Computed values

Compound	Space group	Functional	Result
Zr2ScSb2	P4/mbm, no. 127	r2SCAN meta-GGA	absolute value of eQV_zz/h at the zirconium nucleus 25.0 MHz; highest nuclear quadrupole resonance frequency of zirconium 7.47 MHz; electric field gradient Vzz at Sb 4.68 ×10²¹ V/m²; antimony electric field gradient (EFG) asymmetry parameter 0.40; absolute value of eQV_zz/h at the antimony nucleus 61.4 MHz; highest nuclear quadrupole resonance frequency of antimony 17.9 MHz
Al2Pd3Ti	P4/mmm, no. 123	r2SCAN meta-GGA	absolute value of eQV_zz/h at the aluminum nucleus 0.462 MHz; highest nuclear quadrupole resonance frequency of aluminum 0.139 MHz
Sc2ZrRu3Si3	Amm2	r2SCAN meta-GGA	absolute value of eQV_zz/h at the zirconium nucleus 5.97 MHz; highest nuclear quadrupole resonance frequency of zirconium 1.59 MHz
NiLaGe	I4_1md, no. 109	r2SCAN meta-GGA	absolute value of eQV_zz/h at the nickel nucleus 23.2 MHz; highest nuclear quadrupole resonance frequency of nickel 11.7 MHz; electric field gradient Vzz at Ge 3.74 ×10²¹ V/m²; germanium electric field gradient (EFG) asymmetry parameter 0.26; absolute value of eQV_zz/h at the germanium nucleus 17.7 MHz; highest nuclear quadrupole resonance frequency of germanium 2.94 MHz